Simulation summary

1. CuInSb (space group Fmmm): r2SCAN lowest optical phonon frequency at Γ (imaginary shown as negative) 45.22 cm⁻¹
2. Ru4ZnSi3 (space group P4/mmm): r2SCAN reflectance (λ = 450 nm) 43 %, reflectance (λ = 550 nm) 37 %, reflectance (λ = 633 nm) 28 %, reflectance (λ = 650 nm) 27 %